DFT results

crystal  space group  functional  volume [Å³ per atom]
MgPb$_{3}$S$_{2}$Se$_{2}$  Pmm2, orthorhombic  DFT (PBEsol)  25.2